{"compound": "UNi3", "space_group": "P63/mmc", "method": "r2SCAN", "magnetic moment [μB/atom]": 0.5}
{"compound": "HgZnS2", "space_group": "Pmn21", "system": "interstitial S, in the growth that favours it most", "method": "r2SCAN with HSE06 band edges", "formation energy with Fermi level at valence band top (charge +2) [eV]": 0.82, "formation energy with Fermi level at valence band top (charge +1) [eV]": 1.19, "formation energy with Fermi level at valence band top (charge 0) [eV]": 1.66, "formation energy with Fermi level at valence band top (charge -1) [eV]": 3.84, "formation energy with Fermi level at valence band top (charge -2) [eV]": 5.52}
{"compound": "Cs3Ag2I7", "space_group": "I4/mmm", "method": "r2SCAN+rVV10", "wavelength (dip in reflectance) [nm]": 530, "reflectance (dip in reflectance) [%]": 2}
{"compound": "Ag₂InGaS₄", "space_group": "I4̄", "system": "at T = 300 K", "method": "r2SCAN", "frequency below which heat is carried in 100 nm grains (50%) [cm-1]": 33, "frequency below which heat is carried in 100 nm grains (90%) [cm-1]": 99}
{"compound": "PdNi2Sn4", "space_group": "R-3m", "system": "at 16 GPa", "method": "r2SCAN", "lattice constant a [Å]": 4.001, "lattice constant c [Å]": 25.88, "density [g/cm³]": 9.700, "mean distance to the nearest neighbour [Å]": 2.525, "shortest distance from Pd to its first shell of neighbours [Å]": 2.557, "longest distance from Pd to its first shell of neighbours [Å]": 2.673}
{"compound": "Na₂CeAcSe₄", "space_group": "P2/m", "method": "r2SCAN+rVV10 shifted to the HSE06 gap", "refractive index at long wavelengths": 2.14, "electronic permittivity": 4.58, "refractive index at 589 nm": 2.21, "birefringence at long wavelengths": 0.095, "birefringence at 589 nm": 0.109, "Abbe number": 22}
{"compound": "ZnAlON", "space_group": "Pmc2₁", "system": "Li_Zn defect", "method": "HSE06", "remark": "further charges may be stable", "transition level above valence band (0/-1) [eV]": 0.97, "transition level below conduction band (0/-1) [eV]": 2.47}
{"compound": "CrSnF₄", "space_group": "C2/c", "method": "HSE06", "calculated band gap [eV]": 2.9}
{"compound": "SrYO(BO₃)", "space_group": "Pnma", "method": "r2SCAN", "highest phonon frequency [cm-1]": 1347, "highest longitudinal phonon frequency at gamma [cm-1]": 1347, "mean phonon frequency [cm-1]": 431, "Debye temperature of the mean phonon frequency [K]": 827, "widest phonon gap [cm-1]": 259, "zero point energy [meV/atom]": 80.2}
{"compound": "Rb₂MoF₆", "space_group": "P3̄m1", "method": "r2SCAN+U", "calculated band gap [eV]": 1.9}
{"compound": "Ca₂Ag₃AlSn₄", "space_group": "P4̄m2", "system": "neutral Agᵢ defect, vs. pure elements, 30 atoms/cell", "method": "optB88-vdW", "remark": "doubtful: it includes the strain energy of another functional's geometry", "formation energy [eV]": 1.4}
{"compound": "KRuIrO₆", "space_group": "P312", "method": "HSE06", "calculated least direct gap [eV]": 1.37}
{"compound": "Na₂CeMnCl₈", "space_group": "P2/m", "method": "HSE06", "sizes of the largest moments within atomic spheres (Mn) [μB]": 4.40}
{"compound": "zincblende ZnS", "space_group": "F4̄3m", "system": "Zn_S defect", "method": "HSE06", "emission width at 300 K (hole capture at charge +1) [eV]": 0.44}
{"compound": "Pr2SiO4(CN2)", "space_group": "P-1", "method": "r2SCAN", "elastic constant (C45) [GPa]": 3.6, "elastic constant (C46) [GPa]": 5.5, "elastic constant (C56) [GPa]": 9.6}
{"compound": "C₇H₄Cu₂N₆", "space_group": "P2₁2₁2₁", "method": "r2SCAN+rVV10 shifted to the HSE06 gap", "refractive index at 589 nm (along a)": 1.95, "refractive index at 589 nm (along b)": 2.10, "refractive index at 589 nm (along c)": 2.14}
{"compound": "Mg₂Pt₃Al", "space_group": "P3̄m1", "method": "r2SCAN", "permittivity at 633 nm (ε1)": -8.0, "permittivity at 633 nm (ε2)": 11}
{"compound": "CaPtAl₃", "space_group": "Pnma", "method": "r2SCAN", "states at Fermi level with spin-orbit coupling [per eV per atom]": 0.28, "cohesive energy with spin-orbit coupling [eV/atom]": 4.36}
{"compound": "RbNa2AgO2", "space_group": "Pnnm", "method": "r2SCAN", "formation energy [eV/atom]": -1.1}
{"compound": "Y₂AuAl", "space_group": "P4/mmm", "method": "r2SCAN", "unscreened plasma energy of free electrons [eV]": 4.46, "lowest plasmon [eV]": 12.37, "plasmonic quality −ε1/ε2 at 633 nm": 0.02, "sunlight absorbed by an opaque piece [%]": 45, "daylight through a 10 nm film [%]": 28, "width of hyperbolic range [eV]": 0.00}
{"compound": "Lu5Si3C", "space_group": "P63/mcm", "method": "r2SCAN", "wavelength (dip in reflectance) [nm]": 620, "reflectance (dip in reflectance) [%]": 42}
{"compound": "Na2GdCl5", "space_group": "Pnma", "method": "r2SCAN", "energy above hull [meV/atom]": 8, "cohesive energy [eV/atom]": 3.93, "density [g/cm³]": 3.33}
{"compound": "ZnAlSbTe", "space_group": "R3m", "method": "strained cells' levels (r2SCAN, without spin-orbit coupling)", "holes' deformation potential [eV]": 2.9}
{"compound": "Ti5Ga3", "space_group": "Cmmm", "method": "HISS+SOC", "density of states within about 0.2 eV of the Fermi level [states/eV per atom]": 0.458}